Simulation summary

Within HSE06, Sr₂As₂O₂Se₃ [C2] is found to have a theoretical energy band gap of 2.02 eV.

Within vdW-DF-C09, ordered In₀.₅Al₀.₅P [P4̄m2] (keeping the GaAlP₂ lattice) is found to have a theoretical energy band gap of 1.30 eV. In the lab, In0.5Al0.5P (alloy, F-43m) shows a smallest direct gap of 2.61 eV (film, 6e+17 carriers per cm³, p-type cladding layer in laser structure, photoreflectance).

Within r²SCAN, YGe2 [Cmmm] is found to have a theoretical energy band gap of 0.00 eV. When YGe2 (phase not stated) is measured, the band gap is 0 eV (a metal, no gap).

Li₂CuAlP₂ [P4̄m2] was studied in r2SCAN+rVV10, where its theoretical energy band gap equals 0.96 eV.